DFT results

* MnVSbO6 [Pbcn], (0 0 1) slab, O termination above O and O, from the bulk band edges: r²SCAN+U surface electron affinity χ 5.07 eV
* NaNbO3 [P4mm], +5.4% shear strain between [001] and [110]: hybrid DFT (HSE06) electron band mass 0.51 m0
* Ti8IrSi2 [C2/m]: DFT (r2SCAN) absorption cross section per unit volume of a small sphere in water from 400 to 700 nm 14 μm²/μm³, absorption cross section per unit volume of a small sphere in water from 700 to 1350 nm 4.7 μm²/μm³
* C20H12F6O4 [P-1]: r²SCAN+rVV10 enthalpy of formation -0.45 eV per atom
* ordered Cu2SiSe0.5S2.5 [P1]: r²SCAN with the gap of HSE06, with independent particles extinction coefficient κ of the film at a wavelength of 248 nm 1.61, film n at 248 nm 2.79
* Mn8Ge2B3 [Pmmn]: DFT (r2SCAN) volume 11.5 A^3/atom
* CrAu8Ga2 [C2/m]: DFT (r2SCAN) calculated band gap including spin-orbit coupling 0.00 eV
* Li4NiSeO6 [C2]: r²SCAN+U net magnetization 0.17 μB/atom
* La6Al2SiSe14 [P3]: hybrid DFT (HSE06) calculated band-gap energy 2.40 eV
* BaCu [R-3m]: r²SCAN+rVV10 shear modulus μ 8.0 GPa, E 20.9 GPa, Poisson ratio 0.31, crystallographic density D_x 4.79 g/cm3, bulk modulus −V(∂P/∂V) 17.9 GPa, universal anisotropy factor A_U 3.0
* Ti2Mn2RuIrSi2 [P-4m2]: DFT (r2SCAN) total spin moment M_spin with spin–orbit coupling (SOC) 0.93 μB per formula unit
* TaNb3AsBi3 [Pmm2]: LAK (remark: doubtful: it includes the strain energy of another functional's geometry) enthalpy of formation 0.28 eV per atom
* cubic potassium magnesium fluoride (100)/rhombohedral NaErS2(10-14) junction: r²SCAN+rVV10 separation work 0.931 J/m2, minimum interfacial distance 2.49 Å, interfacial dipole shift -0.924 eV
* MgAu2F8 [P2_1/c]: DFT (r2SCAN) second-order elastic constant C46 1.7 GPa
* YBiCu2O2S2 [P4mm]: DFT (r2SCAN) heat capacity per unit mass at constant volume and 298 K 0.341 J g⁻¹ K⁻¹
* Ta4BP [P4/mcc]: DFT (r2SCAN) shear modulus μ 142 GPa, E 357 GPa, Poisson ratio 0.26, crystallographic density D_x 14.6 g/cm3, bulk modulus −V(∂P/∂V) 247 GPa, universal anisotropy factor A_U 0.13
* La2AgSi [Pmmm]: DFT (PBEsol) volume 25.1 A^3/atom
* Mn2OsSi [Pmmm], +2.4% biaxial strain in the (100) plane: OFR2 (remark: doubtful) net magnetization 0.50 μB/atom
* P2/c ZnWO4(110) on I4/mmm SrO2(001): r²SCAN+rVV10 separation work 0.531 J/m2, minimum interfacial distance 1.94 Å, interfacial dipole shift 1.47 eV
* C4H12F2Ga2N2O8P2 [P-1], holes: r²SCAN + spin-orbit coupling (remark: The holes are so heavy that they may hop rather than move in bands, which the calculation assumes) thermoelectric power at 600 K and a carrier density of 1e+18 cm⁻³ 807 μV/K, thermoelectric power at 600 K and a carrier density of 1e+19 cm⁻³ 608 μV/K, thermoelectric power at 600 K and a carrier density of 1e+20 cm⁻³ 410 μV/K, thermoelectric power at 600 K and a carrier density of 1e+21 cm⁻³ 210 μV/K
* BaAg2GeSeS3 [Cm], holes in the valence band: r²SCAN + spin-orbit coupling (remark: The undoped crystal's own electrons and holes change the coefficient by 10 μV/K or more up to 10¹⁸ per cm³ at 900 K, and the second set's often at heavier doping and lower temperature too. Those values hang on the gap, and on giving electrons and holes the same relaxation time. r2SCAN usually makes a gap too narrow. HSE06 gives these bands a gap of 1.44 eV) thermoelectric power at 600 K and a carrier density of 1e+18 cm⁻³ 507 μV/K, thermoelectric power at 600 K and a carrier density of 1e+19 cm⁻³ 311 μV/K, thermoelectric power at 600 K and a carrier density of 1e+20 cm⁻³ 137 μV/K, thermoelectric power at 600 K and a carrier density of 1e+21 cm⁻³ 64 μV/K
* CoSc7Cl12 [R-3]: HSE06 + spin-orbit coupling (remark: The electrons are so heavy that they may hop rather than move in bands, which the calculation assumes) undoped electrical conductivity over relaxation time at 600 K 0.032 ×10¹⁸ per Ω m s, undoped electrical conductivity over relaxation time at 900 K 0.29 ×10¹⁸ per Ω m s
* La3CoC3 [P4/mmm]: DFT (PBEsol) shear modulus μ 35 GPa, E 93 GPa
* calcium titanate [P4mm]: DFT (r2SCAN) E(VB) − E(VB−1) 0.07 eV